Calculated properties

1. AgRu7 (P4/mmm, No. 123): r²SCAN conventional cell volume 112.3 Å³, number of formula units Z 1, volume per atom 14.04 Å³
2. CaPbBr4 (P2_1/c, No. 14): rev-vdW-DF2 conventional cell volume 413.6 Å³, number of formula units Z 2, volume per atom 34.47 Å³
3. Mn3Ti3Se8 (R-3m, No. 166): r²SCAN conventional cell volume (hexagonal axes, Z = 3) 949.2 Å³, volume per atom 22.60 Å³
4. Cu2Pt2O3 (I4_1/amd, No. 141): r²SCAN+U conventional cell volume (Z = 4) 378.0 Å³
5. SrBi5O9 (P1, No. 1): r²SCAN+rVV10 conventional cell volume 254.5 Å³, number of formula units Z 1
6. Mg5MoRh6 (Immm, No. 71): r²SCAN conventional cell volume (Z = 2) 354.0 Å³
7. ScAlTe2H2 (Pmm2, No. 25): DFT-LDA conventional cell volume 100.4 Å³, number of formula units Z 1
8. FrCdI3 (Pm-3m, No. 221): GGA-PBEsol conventional cell volume 205.8 Å³, number of atoms in the cell 5
9. Zr7Pd16Ga8Bi (Fm-3m): r²SCAN conventional cell volume 2144 Å³, number of atoms in the cell 128
10. HfNi3Ge2 (P6_3/mmc, No. 194): SevenNet-0 (machine-learned potential) conventional cell volume (12 atoms) 163.8 Å³
11. Zr4AlGa (I422, No. 97): GGA-PBEsol conventional cell volume 240.1 Å³, number of formula units Z 2
12. Al4AsSb3 (Amm2): DFT-LDA conventional cell volume 428.9 Å³, number of formula units Z 2
13. ScIrTe4 (P2/m, No. 10): r²SCAN+D4 conventional cell volume 163.6 Å³, number of atoms in the cell 6
14. RuCoTiSi6 (Imm2, No. 44): SevenNet-l3i5 (machine-learned potential) conventional cell volume (Z = 2) 262.6 Å³
15. NiIn2SnTe (P4/mmm, No. 123): r²SCAN+rVV10 conventional cell volume (Z = 1) 123.2 Å³
16. HfRh2 (Pnma, No. 62): r²SCAN conventional cell volume (Z = 4) 189.7 Å³
17. NbTe2Se (P2_1/m, No. 11): r²SCAN+rVV10 conventional cell volume 211.8 Å³, number of atoms in the cell 8, volume per atom 26.48 Å³
18. MgNaAgSnS4 (I-4, No. 82): r²SCAN conventional cell volume (Z = 2) 398.5 Å³
19. Zr3TeSe2 (P-62m, No. 189): r²SCAN conventional cell volume 128.9 Å³, number of atoms in the cell 6, volume per atom 21.49 Å³
20. MgPbP2 (I-42d, No. 122): GAM conventional cell volume 429.9 Å³, number of atoms in the cell 16
21. La2Ti2O5Te2 (I4/mmm, No. 139): r²SCAN conventional cell volume (22 atoms) 428.8 Å³
22. Ta2WSnS8 (Cm): r²SCAN+D3(BJ) conventional cell volume (24 atoms) 478.7 Å³
23. LaIn4 (Imma, No. 74): r²SCAN conventional cell volume 534.4 Å³, number of atoms in the cell 20
24. ZrNb2Si6 (C222, No. 21): r²SCAN conventional cell volume (18 atoms) 273.3 Å³